Computed values

compound & symmetry & system & experiment & functional & remark & result \\
\hline
CeHf3O8 & P1, #1 & - & - & r²SCAN & - & rms displacement at 298 K (Ce, a) 0.056 Å; rms displacement at 298 K (Ce, b) 0.059 Å; rms displacement at 298 K (Ce, c) 0.060 Å; rms displacement at 298 K (Hf, a) 0.057 Å; rms displacement at 298 K (Hf, b) 0.057 Å; rms displacement at 298 K (Hf, c) 0.056 Å \\
Ni2SnAs & Pmmn, #59 & - & - & r²SCAN & - & width of hyperbolic range 0.00 eV; mean interband ε2 from 800 to 2500 nm 26 \\
Ba2SrSnO & Imma & (011) surface, ending in half a plane of O over 2 Ba & - & r2SCAN+rVV10 & - & surface energy 0.82 J/m2 \\
LiSr2Ge3 & Fddd, #70 & - & - & r2SCAN+rVV10 & - & density 4.50 g/cm³; energy above competing phases -1 meV/atom; cohesive energy 3.61 eV/atom; states at Fermi level 0.16 per eV per atom \\
Hf3CuAl3Si2 & P-62m, #189 & - & - & r²SCAN & - & field gradient Vzz (Si) -1.82 ×10²¹ V/m²; field gradient's asymmetry (Si) 0.00 \\
Au5GaSb & P4/mmm, #123 & - & - & r²SCAN & metallic, and in good metals electrons carry most of the heat & bulk over shear modulus 5.72; longitudinal sound speed 3.07 km/s; transverse sound speed 1.16 km/s; mean sound speed 1.31 km/s; Debye temperature 145 K; minimum lattice thermal conductivity 0.41 W/(m K) \\
Ag2CdSiSe2S2 & C2, #5 & Bi_Se center & - & the study of a defect (r2SCAN, against HSE06's band edges) & - & defect's formation energy in mid-gap, under the growth that favours it 2.11 eV \\
La2Pd2In & P4/mbm, #127 & - & - & r²SCAN & - & reflectance (450 nm) 45 %; reflectance (550 nm) 47 %; reflectance (633 nm) 50 %; reflectance (650 nm) 51 % \\
ZrAu2Zn & Fm-3m, #225 & - & - & r²SCAN & - & states at the Fermi level 0.38 per eV per atom \\
Gd3NiSi2 & Pnma, #62 & - & - & r²SCAN & - & resistivity times mean free path along worst axis 133 ×10⁻¹⁶ Ω m²; spin polarisation of current 16 % \\
thallium chloride (TlCl) & Pm-3m, #221 & - & C44 7.6 GPa (single crystal) & BEEF-vdW & - & elastic constant C33 34.8 GPa; elastic constant C44 4.6 GPa; elastic constant C66 4.6 GPa \\
Ce2Cu2O2TeSe & P4mm, #99 & - & - & r2SCAN shifted to the HSE06 gap & - & refractive index at long wavelengths 2.57; electronic permittivity 6.60; refractive index at 589 nm 2.75; birefringence at long wavelengths 0.057; birefringence at 589 nm 0.076; onset of direct absorption at 1 per μm 2.41 eV \\
gallium(II) sulfide (GaS) & R-3m, #166 & V_Ga center, growth conditions giving the lowest defect formation energy & - & r2SCAN+rVV10 with HSE06 band edges & further charges may be stable & formation energy with Fermi level in mid gap 1.39 eV \\
Ag3Ir2Co5 & P3m1, #156 & - & - & PBEsol+DMFT & - & largest lasting moment of a d shell in the paramagnet 1.027 μB; largest instantaneous moment of a d shell 1.681 μB; mass enhancement of the quasiparticles 2.346 \\
Rh2TaSn & I4/mmm & - & - & r²SCAN & - & absorption of a small sphere in water (400 to 700 nm) 9.2 μm²/μm³; absorption of a small sphere in water (700 to 1350 nm) 5.0 μm²/μm³ \\
PtPS & Pbcn & - & - & r2SCAN+rVV10 & - & layer electron affinity 4.04 eV; layer thickness between outermost nuclei 4.21 Å; layer spacing in the crystal 6.96 Å; shortest contact between layers 3.47 Å \\